Computed values

formula	symmetry	case	experiment	functional	remark	result
WRh₆Pt	C2/m	-	-	r2SCAN	-	unscreened free-electron (Drude) plasma energy 4.96 eV; minimum principal-axis bare plasma energy ħω_p,min 4.72 eV; lowest plasmon energy ħω_pl 9.41 eV; LSPR quality factor −ε′/ε″ (λ = 633 nm) 0.60; opaque-surface solar absorptance α_sol 23 %; visible light transmittance of a 10 nm film 10 %
Zr2FePtSb2	I-42d	-	-	r2SCAN + SOC	The undoped crystal's own electrons and holes change the coefficient by 10 μV/K or more up to 10¹⁸ per cm³ at 900 K, and the second set's often at heavier doping and lower temperature too. Those values hang on the gap, and on giving electrons and holes the same relaxation time. HSE06 gives these bands a gap of 1.54 eV	Sa (undoped, 600 K) 277 μV/K; Sa (undoped, 900 K) 141 μV/K; Sc (undoped, 600 K) -828 μV/K; Sc (undoped, 900 K) -585 μV/K
interface between nickel(111) and diamond-type carbon(001)	-	-	Ni on C (diamond): Schottky barrier for electrons = 4.3 eV (film, (111) face, P-doped, oxygen-terminated surface, approximate, same for other metals)	r2SCAN+rVV10 with HSE06 band edges	-	Schottky barrier to the conduction band 4.32 eV
InAl₂Se₃	C2/m	-	-	HSE06+D3	-	average bond length from In to its 4 closest atoms 2.659 Å
CsRb₂U₂O₇	Cmcm	-	-	r2SCAN+U	-	density of states effective mass for electrons 31 m₀; Nc at 300 K 4.3e+21 per cm³; energy distance to the next-lowest conduction band with the same spin orientation 0.00 eV; energy distance to the bottom of the conduction band of opposite spin 0.03 eV; density of states effective mass of holes 29 m₀; effective density of states at the valence band edge at 300 K 3.9e+21 per cm³
NaMgCrF₆	P3̄1c	-	-	r2SCAN + SOC	-	orbital moment of Cr for c-axis magnetisation -0.026 Bohr magnetons; Cr orbital magnetic moment (spin quantization axis along [1 1̄ 0]) -0.025 Bohr magnetons
Ba₄Au₂N	P2₁/m	-	-	r2SCAN	-	N(EF) including spin-orbit coupling 0.62 per eV per atom
Zn₄Ta₂O₉	P3̄c1	-	-	r2SCAN	-	computed band gap 3.6 eV
CeSnO₄	P4/mmm	(1,1) superlattice	-	HSE06	doubtful	harmonic mean of the directional hole effective masses 0.848 m₀
Hf2Pt2InSb	I-42d	-	-	HSE06 + SOC	-	intrinsic electron or hole concentration at 600 K 2.9e+15 per cm³; intrinsic electron or hole concentration at 900 K 2e+17 per cm³
Li4ThU3Se8	R-3m	-	-	r2SCAN	-	ΔEf -1.6 eV per atom
Li₆NI₂Br	I4/m	-	-	r2SCAN	-	absolute value of eQV_zz/h at the iodine nucleus 74.0 MHz; highest nuclear quadrupole resonance frequency of iodine 22.2 MHz
LaVSb3	Pbcm	-	-	r2SCAN+rVV10	-	worst-axis ρ0λ 243 ×10⁻¹⁶ Ω m²
CeZnGeH	P3m1	-	-	r2SCAN	-	ΔEf -0.7 eV per atom
rock-salt sodium bromide	-	-	bulk modulus = 19.6 GPa (298 K, compressibility)	LAK	-	B0 24 GPa
columbite magnesium metaniobate (100) surface	-	terminated by half a layer of Mg over O, from the bulk band edges	-	HSE06	-	surface electron affinity χ 1.1 eV
Ba₂FeO₄	P2₁/c	-	-	r2SCAN	-	B0 66 GPa
Ba₂SrAl₂P₄	C2/m	-	-	r2SCAN+rVV10	-	E_hull 30 meV atom⁻¹; E_coh per atom 4.28 eV per atom; density 3.84 g/cc
BiGa₂S₄	P4/nnc	-	-	r2SCAN	-	principal EFG component Vzz at the Bi site -99.9 ×10²¹ V/m²; η of the EFG at Bi 0.00; absolute value of eQV_zz/h at the bismuth nucleus 1019 MHz; highest nuclear quadrupole resonance frequency of bismuth 170 MHz; principal EFG component Vzz at the S site -6.28 ×10²¹ V/m²; η of the EFG at S 0.43
Na₂BaCuV₂O₈	C2/c	-	-	r2SCAN	-	rms displacement of O along the a axis at 298 K 0.115 Å; b-axis RMS displacement of O at 298 K 0.115 Å; O c-axis RMS displacement at 298 K 0.100 Å
Ca₂Zn₄Ga₃Si	P4̄m2	-	-	r2SCAN	-	unscreened free-electron (Drude) plasma energy 5.57 eV; minimum principal-axis bare plasma energy ħω_p,min 4.25 eV; lowest plasmon energy ħω_pl 13.29 eV; opaque-surface solar absorptance α_sol 38 %; visible light transmittance of a 10 nm film 22 %; width of the energy range where the principal components of Re ε differ in sign 0.00 eV
ditantalum pentoxide (Ta₂O₅)	C2	-	-	r2SCAN	-	percent expansion of the a axis for 1% volume expansion 0.68; percent change in lattice parameter b per 1% change in volume 0.50; relative change in cell parameter c (%) for a relative volume change of 1% 0.20
Cu₃ReCl₂F₆	C2/m	-	-	r2SCAN+rVV10	-	saturation magnetic polarisation Js 0.13 T; spin polarization P at the Fermi energy 100 %
Nb₁₅TcC₁₆	Im3̄m	-	-	r2SCAN	-	magnetic moment per atom 0.0 μB/atom
Ca₂LaRh	Cmcm	-	-	r2SCAN	-	closest La–Rh contact distance 2.66 Å; closest Ca–Rh contact distance 3.11 Å
YGeTaO6	P312	-	-	PBEsol	-	static εr 21
CdCl2-type CdBr2	R-3m	holes	-	HSE06 + SOC	-	600 K Seebeck coefficient when doped to 1e+18 carriers per cubic centimeter 814 μV/K; 600 K Seebeck coefficient when doped to 1e+19 carriers per cubic centimeter 616 μV/K; 600 K Seebeck coefficient when doped to 1e+20 carriers per cubic centimeter 418 μV/K; 600 K Seebeck coefficient when doped to 1e+21 carriers per cubic centimeter 223 μV/K
MoNi2Si2	P4/mbm	-	-	r2SCAN	-	cell length a 6.733 Å; c-axis length 2.611 Å; density 7.563 g/cc; mean nearest-neighbor separation 2.404 Å
sodium octafluoroprotactinate (Na₃PaF₈)	I4/mmm	hole carriers	-	HSE06 + SOC	-	600 K Seebeck coefficient when doped to 1e+18 carriers per cubic centimeter 840 μV/K; 600 K Seebeck coefficient when doped to 1e+19 carriers per cubic centimeter 642 μV/K; 600 K Seebeck coefficient when doped to 1e+20 carriers per cubic centimeter 444 μV/K; 600 K Seebeck coefficient when doped to 1e+21 carriers per cubic centimeter 251 μV/K
Chevrel-type CdMo₆Se₈	-	-	-	r2SCAN	-	atomic volume 21 Å^3/atom
La2Ir4Ga3Sb	P-4m2	-	-	r2SCAN	-	real part of the dielectric function at 633 nm -2.4; imaginary part of the dielectric function at 633 nm 18
Mg3CdZn2Te6	Cm	-	-	PET-MAD-S 1.6 (machine-learned potential)	-	lowest optical-branch frequency at the BZ center (negative for an imaginary mode) 31.93 1/cm